First-principles data

formula & space group & functional & remark & net spin moment [μ_B/atom] \\
\hline
SrBa2Sb2 & P21/c & r2SCAN+rVV10 & - & 0.0 \\
Sr3Na & Pm-3m & DFT (r2SCAN) & the magnetic order is undecided & 0.1 \\
AlBe4O4N & R-3m & DFT (r2SCAN) & - & 0.0 \\
OsAc3 & C2/m & DFT (r2SCAN) & - & 0.0 \\
Al4NiCuRh6 & I4/mmm & AM05 & - & 0.1 \\
MnCaS2O8 & C2/m & AM05 & - & 0.4 \\
Ag2La5C2 & Pbam & DFT (r2SCAN) & - & 0.1 \\
Mn2PrSi2 & I4/mmm & MS1 & - & 1.2 \\
SrAm2Se4 & I-42d & r2SCAN+rVV10 & - & 1.7 \\
Ga2S3 & Imm2 & DFT (r2SCAN) & - & 0.0 \\
HgCuBa2O4 & P4/mmm & DFT (r2SCAN) & - & 0.0 \\
Ti15VO24 & P1 & r2SCAN+U & - & 0.0 \\